r²SCAN gives sulvanite Cu3NbSe4 an EFG asymmetry parameter η at the Se site of 0.00.
r²SCAN gives CuSc2Se4 [#227] an EFG asymmetry parameter η at the Se site of 0.00.
r2SCAN+rVV10 gives RbLiHgSe2 [#119] an EFG asymmetry parameter η at the Rb site of 0.00, a Vzz at the Li nucleus of -0.039 ×10²¹ V/m² and an EFG asymmetry parameter η at the Li site of 0.00.
r²SCAN gives LiBaCu2P2 [#164] an EFG asymmetry parameter η at the Cu site of 0.00, a magnitude of CQ(Cu) of 11.2 MHz, a highest pure quadrupole resonance frequency of copper of 5.59 MHz, a Vzz at the P nucleus of -0.63 ×10²¹ V/m² and an EFG asymmetry parameter η at the P site of 0.00.
r²SCAN predicts that TiMn3Co4 [#229] has an EFG asymmetry parameter η at the Co site of 0.00, a magnitude of CQ(Co) of 35.2 MHz and a highest pure quadrupole resonance frequency of cobalt of 7.54 MHz.